Simulation summary

| formula | space group | theory | result |
|---|---|---|---|
| antiperovskite SnCa$_3$O | - | GGA-PBEsol | unit cell volume (5 atoms) 109.4 Å³ |
| AgRb$_3$O | Pm$\bar{3}$m, cubic | r²SCAN | unit cell volume (5 atoms) 173.9 Å³ |
| C$_{15}$H$_{26}$O$_3$S | P1, triclinic | rVV10 | unit cell volume (Z = 1) 363.6 Å³ |
| ZnSiN2 | P3m1 | GGA-PBEsol | unit cell volume (4 atoms) 41.87 Å³; volume per atom 10.47 Å³ |
| cobalt metal (Co) | Fm$\bar{3}$m, cubic | GGA-PBEsol | unit cell volume 41.43 Å³; number of atoms in the cell 4 |
| CsLiHfBr4Cl2 | C2 | AM05 | unit cell volume (Z = 2) 656.0 Å³; volume per atom 36.44 Å³ |
| ZrScS | P4/nmm, tetragonal | SOGGA11 | unit cell volume (6 atoms) 124.7 Å³; volume per atom 20.78 Å³ |
| Be$_6$Li$_6$K$_8$SiF$_{30}$ | Pm$\bar{3}$, cubic | r²SCAN+rVV10 | unit cell volume 807.3 Å³; number of formula units Z 1 |
| GaPdLi$_2$ | F$\bar{4}$3m, cubic | optB88-vdW | unit cell volume (Z = 4) 224.9 Å³; volume per atom 14.05 Å³ |
| Ga$_2$PtCuTi$_2$ | P$\bar{6}$m2, hexagonal | r²SCAN | unit cell volume (Z = 1) 88.98 Å³ |
| Pd$_8$Si$_2$S | C2/m, monoclinic | GGA-PBEsol | unit cell volume (Z = 2) 312.7 Å³ |
| CuNiRhZr | Pmmm, orthorhombic | HSEsol | unit cell volume 54.38 Å³; number of atoms in the cell 4; volume per atom 13.59 Å³ |